First-principles data

| formula | symmetry | functional | remark | result |
|---|---|---|---|---|
| RuPdP | F-43m | optB88-vdW | - | unit-cell volume (Z = 4) 178.5 Å³; volume per atom 14.87 Å³ |
| hexagonal CeFe2Mg3 | P6/mmm | DFT (r2SCAN) | doubtful | unit cell volume (Z = 1) 124.7 Å³ |
| SrAg<sub>2</sub>Ga<sub>3</sub> | P6/mmm | MS0 | - | unit-cell volume 120.8 Å³; number of formula units Z 1 |
| BaZnOS | Cmcm | DFT (r2SCAN) | - | unit-cell volume (16 atoms) 312.8 Å³ |
| klockmannite CuSe | - | r2SCANh | - | unit-cell volume (Z = 6) 238.4 Å³ |
| Ti<sub>4</sub>CN<sub>2</sub> | Cmmm | DFT (r2SCAN) | - | cell volume 153.2 Å³; number of atoms in the cell 14 |
| ScAgSnS4 | Imma | DFT (r2SCAN) | - | unit cell volume 623.3 Å³; number of atoms in the cell 28 |
| Cu<sub>4</sub>TiS<sub>4</sub> | I-42m | r2SCANh | - | unit cell volume (Z = 2) 310.9 Å³; volume per atom 17.27 Å³ |